* Sr3PbBr6Cl2 (C2/m): r2SCAN+rVV10 distance to the next valence band 0.41 eV
* BaMgB2O5 (P21/c): r2SCAN meta-GGA distance to the next valence band 0.00 eV
* Na2In3GaBr6 (C2/m): r2SCAN+rVV10 distance to the next valence band 0.72 eV
* vanadium dioxide fluoride (P3_1): r2SCAN meta-GGA distance to the next valence band 0.00 eV
* spinel cadmium aluminum selenide: r2SCAN meta-GGA distance to the next valence band 0.00 eV
* RbNa2InBr6 (R3): r2SCAN+rVV10 distance to the next valence band 0.00 eV
* ZnScInS3 (Cmcm): r2SCAN meta-GGA distance to the next valence band 0.74 eV
* ThTeS (Pnma): r2SCAN+rVV10 distance to the next valence band 0.18 eV
* LiAgPtF6 (P-31c): r2SCAN meta-GGA distance to the next valence band 0.00 eV
* barium tantalum gallium silicate (P321): r2SCAN meta-GGA distance to the next valence band 0.04 eV
* C15H8F3NO2 (Cc): r2SCAN+rVV10 distance to the next valence band 0.04 eV
* PrHoH2Br4 (P-6m2): r2SCAN+rVV10 distance to the next valence band 0.43 eV
* Cs2Ca(SeO3)2 (R-3m): r2SCAN meta-GGA distance to the next valence band 0.02 eV
* C4H2Cl2N4O3 (P2_1/c): r2SCAN+rVV10 distance to the next valence band 0.00 eV
* cobalticyanic acid (P-31m): r2SCAN meta-GGA distance to the next valence band 0.00 eV
* K3AuO2 (P4_2/mnm): r2SCAN meta-GGA distance to the next valence band 0.00 eV